First-principles data

Ge3Si3C2 (space group Pmm2, no. 25), neutral point defect V(Si) (site 1 of 3), 32-atom supercell | BLYP | average DOS within approximately ±0.4 eV of the Fermi level: 0.121 states/eV per atom
Ni2AuIn2 (space group P3m1), Cu substituting for Ni (next to 6 Au, 2 In and 3 Ni), 1 in 12 | r2SCAN meta-GGA | average DOS within approximately ±0.4 eV of the Fermi level: 0.505 states/eV per atom
Hf4FePt (space group P4/mcc, no. 124), point defect Os(Fe), 1-in-4 replacement | HISS | average DOS within approximately ±0.4 eV of the Fermi level: 0.637 states/eV per atom
Pd6Au5Al (space group Immm, no. 71) | HSE12s | average DOS within approximately ±0.4 eV of the Fermi level: 0.217 states/eV per atom
V5Pd (space group P4/mmm) | WC | average DOS within approximately ±0.4 eV of the Fermi level: 1.211 states/eV per atom
Ca3Pt2Ge3 (space group P2_1/m, no. 11) | r2SCAN+SOC | average DOS within approximately ±0.4 eV of the Fermi level: 0.464 states/eV per atom
Sn5Ge6C (space group Cm), neutral C interstitial, 36-atom cell | r2SCAN meta-GGA | average DOS within approximately ±0.4 eV of the Fermi level: 0.093 states/eV per atom
Al3Ga5P4As4 (space group P-1, no. 2) | GGA-PBEsol | average DOS within approximately ±0.4 eV of the Fermi level: 0.352 states/eV per atom | maximum zone-centre phonon frequency ω_max of the modelled cell: 321.4 cm⁻¹
Zr5Si3 (space group Fmmm, no. 69), point defect Al(Si) (9-fold site), 1-in-12 replacement | r2SCAN meta-GGA | average DOS within approximately ±0.4 eV of the Fermi level: 0.903 states/eV per atom
Hf2WTiO8 (space group C222, no. 21) | LAK | average DOS within approximately ±0.4 eV of the Fermi level: 0.229 states/eV per atom | spin polarization near the Fermi level: 91.55 % | maximum atom-resolved spin moment: 1.512 μ_B
Mg2Ga (space group R32, no. 155), neutral point defect V(Mg) (next to 4 Ga and 8 Mg), 24-atom supercell | r2SCAN meta-GGA | average DOS within approximately ±0.4 eV of the Fermi level: 0.355 states/eV per atom
InSb5Te9 (space group P1, no. 1), neutral point defect Sb(i), 30-atom supercell | rVV10 | average DOS within approximately ±0.4 eV of the Fermi level: 0.308 states/eV per atom